| compound | space group | observed | method | result |
|---|---|---|---|---|
| Cu2Au7Ga2 | C2/m | - | r2SCAN meta-GGA | energy above the convex hull 85 meV per atom; cohesive energy per atom 3.43 eV per atom; DOS at the Fermi level 0.32 per eV per atom; γ_band 8.4 mJ/(mol K²); ρ 14.84 g/cm^3; formation energy E_f calculated with spin–orbit coupling (SOC) -0.028 eV per atom |
| LaNiPdP2 | P4/nmm | - | r2SCAN meta-GGA | energy above the convex hull 0.0 meV per atom; cohesive energy per atom 4.99 eV per atom; DOS at the Fermi level 0.36 per eV per atom; γ_band 4.20 mJ/(mol K²); ρ 7.32 g/cm^3 |
| V3Se4S2 | #187 | - | r2SCAN+rVV10 | energy above the convex hull 47 meV per atom; cohesive energy per atom 4.43 eV per atom; DOS at the Fermi level 0.07 per eV per atom; γ_band 1.53 mJ/(mol K²); ρ 4.89 g/cm^3 |
| inverse perovskite Ba3PbO | - | - | r2SCAN+rVV10 | energy above the convex hull 0.0 meV per atom; cohesive energy per atom 4.17 eV per atom; DOS at the Fermi level 0.02 per eV per atom; γ_band 0.25 mJ/(mol K²); ρ 6.50 g/cm^3; formation energy E_f calculated with spin–orbit coupling (SOC) -1.656 eV per atom |
| Mg6Sn5Bi | #71 | - | r2SCAN meta-GGA | energy above the convex hull 142 meV per atom; cohesive energy per atom 2.48 eV per atom; DOS at the Fermi level 0.40 per eV per atom; γ_band 11.4 mJ/(mol K²); ρ 5.46 g/cm^3; formation energy E_f calculated with spin–orbit coupling (SOC) -0.065 eV per atom |
| Ni5Pd7 | C2/m | - | r2SCAN meta-GGA | energy above the convex hull 32 meV per atom; cohesive energy per atom 4.32 eV per atom; DOS at the Fermi level 0.79 per eV per atom; γ_band 22.2 mJ/(mol K²); ρ 10.72 g/cm^3 |
| Ru7B3 | #186 | density = 10.789 g/cm³ (X-ray) | r2SCAN meta-GGA | energy above the convex hull 72 meV per atom; cohesive energy per atom 6.41 eV per atom; DOS at the Fermi level 0.81 per eV per atom; γ_band 19.1 mJ/(mol K²); ρ 10.84 g/cm^3 |
| PtCu2Ag | #65 | - | r2SCAN meta-GGA | energy above the convex hull 43 meV per atom; cohesive energy per atom 4.17 eV per atom; DOS at the Fermi level 0.27 per eV per atom; γ_band 2.56 mJ/(mol K²); ρ 12.95 g/cm^3; formation energy E_f calculated with spin–orbit coupling (SOC) -0.073 eV per atom |